First-principles data

Li2EuGeS4(100) surface (I-42m), outermost layer 2 S, subsurface Li2EuGe
functional: DFT-r2SCAN
local moment on the europium atoms nearest the surface: 6.86 μ_B

Ni4Pt (I4/m), (101) surface, ending in Ni over Ni and Pt
functional: DFT-r2SCAN
local moment on the nickel atoms nearest the surface: 1.02 μ_B
local moment on the platinum atoms nearest the surface: 0.34 μ_B

CaFe2P2 (I4/mmm), (103) surface, ending in Fe over P
functional: DFT-r2SCAN
local moment on the iron atoms nearest the surface: 2.72 μ_B

GdMg2 (Fd-3m), (110) surface, ending in half a plane of Mg over GdMg
functional: DFT-r2SCAN
local moment on the gadolinium atoms nearest the surface: 7.63 μ_B